Fr4Mg2SeS3 (Cm) was studied in MS-PBEl, where its volume of the conventional unit cell equals 756.7 Å³ and its number of formula units Z equals 2.
NaSi2P3 (Cc, monoclinic) was studied in r2SCAN+rVV10, where its cell volume V equals 485.3 Å³ and its number of atoms in the cell equals 24.
Cs2HgNiCl6 (I4/mmm, tetragonal) was studied in DFT-r2SCAN, where its volume of the unit cell (20 atoms) equals 539.8 Å³.
Within EAM (force field), WMo2 (C2/m, monoclinic) is found to have a unit-cell volume (12 atoms) of 189.5 Å³ and a volume per atom of 15.80 Å³.
Within SevenNet-l3i5 (machine-learned potential), Ba3Sn2 (P43212, tetragonal) is found to have a volume of the unit cell of 828.9 Å³ and a number of formula units Z of 4.
Within r2SCAN+U, K2WCl4 (P4/mmm, tetragonal) is found to have a volume of the conventional unit cell (7 atoms) of 209.6 Å³.
Within optB88-vdW, Sr2NCl (R-3m, rhombohedral) is found to have a cell volume (hexagonal axes, 12 atoms) of 276.2 Å³.
Within DFT-PBEsol, Ag2HPS4 (P1, triclinic) is found to have a volume of the conventional unit cell of 150.4 Å³ and a number of atoms in the cell of 8.